Simulation summary

r2SCAN+U+rVV10 predicts that Na2Mn3Cl8 (No. 166) has a cell volume V (hexagonal axes, Z = 3) of 922.0 Å³.
PBEsol predicts that NbP3 (Pnma) has a conventional cell volume of 272.8 Å³ and a number of atoms in the cell of 16.
optB88-vdW predicts that TiS (No. 187) has a cell volume V (2 atoms) of 29.91 Å³.
r2SCAN gives Li6VCl8 (No. 225) a unit-cell volume of 1078 Å³ and a number of formula units Z of 4.
MACE-MPA-0 (machine-learned potential) gives CaMgTl2Cl6 (No. 148) a cell volume V (hexagonal axes) of 839.8 Å³ and a number of atoms in the cell of 30.
CHGNet 0.3.0 (machine-learned potential) gives Hf (Fm-3m) a unit-cell volume of 89.55 Å³ and a number of atoms in the cell of 4.
PBEsol gives Ag4Zr2Se3S3 (Cm) a volume of the conventional unit cell of 521.8 Å³, a number of formula units Z of 2 and a volume per atom of 21.74 Å³.
PBEsol gives LuTi5 (No. 191) a volume of the unit cell (Z = 1) of 115.3 Å³ and a volume per atom of 19.22 Å³.
PET-OMat-S (machine-learned potential) predicts that TaAg (No. 221) has a cell volume V of 35.70 Å³ and a number of formula units Z of 1.
r2SCAN+D3 predicts that kawazulite (Bi2Te2Se) has a volume of the conventional unit cell (hexagonal axes, 15 atoms) of 495.7 Å³.
r2SCAN+rVV10 predicts that W3S7 (No. 5) has a unit cell volume (Z = 8) of 1567 Å³ and a volume per atom of 19.59 Å³.
optB88-vdW gives CoSBr (No. 59) a unit-cell volume of 120.6 Å³, a number of atoms in the cell of 6 and a volume per atom of 20.09 Å³.
SG4 predicts that Ti3Ga (No. 223) has a unit-cell volume (Z = 2) of 125.9 Å³.
r2SCAN+D3(BJ) predicts that YInGaAlN4 (No. 6) has a unit cell volume (Z = 1) of 106.8 Å³.
MACE-MPA-0 (machine-learned potential) gives InScB4N6 (No. 156) a conventional cell volume (12 atoms) of 103.2 Å³.
PBEsol gives TiCl2 (No. 225) a volume of the unit cell of 228.7 Å³ and a number of formula units Z of 4.